Computed values

- Rb2AuBr4 (#123): DFT-PBEsol cell volume 255.3 Å³, number of formula units Z 1, volume per atom 36.47 Å³
- SnF2 (Fm-3m): DFT (LDA) cell volume (Z = 4) 187.0 Å³
- Cu2SnTe4 (#121): r²SCAN+rVV10 cell volume (14 atoms) 399.6 Å³
- SrBiF5 (#15): DFT-PBEsol cell volume (Z = 4) 401.3 Å³, volume per atom 14.33 Å³
- GeNbCSn (#156): DFT-PBE cell volume 75.27 Å³, number of formula units Z 1, volume per atom 18.82 Å³
- SnP4S7 (#164): r²SCAN+rVV10 cell volume (12 atoms) 220.7 Å³, volume per atom 18.39 Å³
- monoclinic barium bismuth oxide (#12): DFT-PBEsol cell volume 327.7 Å³, number of formula units Z 4
- HfZrTi2Ni4Ge4 (Pm): DFT-r2SCAN cell volume 188.5 Å³, number of formula units Z 1
- RhIrCu4 (#123): DFT-HSE06 cell volume (Z = 1) 76.02 Å³
- Ca3MnN4 (#31): DFT-r2SCAN cell volume (Z = 2) 246.9 Å³, volume per atom 15.43 Å³
- YHf2Rh2 (#139): DFT-r2SCAN cell volume 214.3 Å³, number of atoms in the cell 10
- ordered Hf0.5Zr0.5O2 (#50): PET-OMAD-S (machine-learned potential) cell volume 131.7 Å³, number of atoms in the cell 12
- CoPdGa3 (#156): DFT-r2SCAN cell volume (Z = 1) 73.55 Å³
- Ta2Nb (I4/mmm): LAK cell volume 113.7 Å³, number of atoms in the cell 6, volume per atom 18.95 Å³
- ScRh5 (#65): MACE-MPA-0 (machine-learned potential) cell volume (12 atoms) 177.8 Å³
- Hf2Tl3BBi2 (P-3m1): r²SCAN+rVV10 cell volume 202.3 Å³, number of formula units Z 1
- monoclinic HfO2 (P21/c): optB88-vdW cell volume 136.5 Å³, number of atoms in the cell 12
- Sr2MgAsP (#36): r²SCAN+rVV10 cell volume 549.6 Å³, number of atoms in the cell 20, volume per atom 27.48 Å³
- Rb4Mg3VF12 (#229): r²SCAN+U cell volume 547.6 Å³, number of atoms in the cell 40, volume per atom 13.69 Å³
- Ba2Li2HfS5 (C2/m): DFT-PBEsol cell volume (Z = 2) 449.2 Å³
- WB6O12 (#148): DFT-r2SCAN cell volume (hexagonal axes, Z = 3) 802.6 Å³
- TiZrO4 (I41/a): PW91 cell volume 263.6 Å³, number of formula units Z 4
- TaNb3C2N2 (P3m1): DFT-r2SCAN cell volume 89.39 Å³, number of atoms in the cell 8
- SrMo2Si2C (#123): PET-OMAD-S (machine-learned potential) cell volume (6 atoms) 96.63 Å³
- NbMoNi4Si6 (#6): DFT (LDA) cell volume (12 atoms) 161.9 Å³
- In2AlNAs2 (#119): DFT-PBE cell volume (Z = 2) 270.3 Å³, volume per atom 22.52 Å³
- AgInS2 (Pna21): DFT-HSE06 cell volume (16 atoms) 397.3 Å³, volume per atom 24.83 Å³
- CaMnBr4 (#43): r²SCAN+U+rVV10 cell volume 1399 Å³, number of formula units Z 8, volume per atom 29.14 Å³
- Y4CoCuS2 (Pm): MACE-MPA-0 (machine-learned potential) cell volume (Z = 1) 170.6 Å³
- Cs6CdBr6Cl2 (#225): r²SCAN+rVV10 cell volume 2748 Å³, number of atoms in the cell 60, volume per atom 45.80 Å³
- TaMoN2 (#187): MACE-MPA-0 (machine-learned potential) cell volume (Z = 2) 84.16 Å³
- HfZr2S2Te2Se2 (#8): r²SCAN+D3(BJ) cell volume (Z = 2) 478.2 Å³, volume per atom 26.57 Å³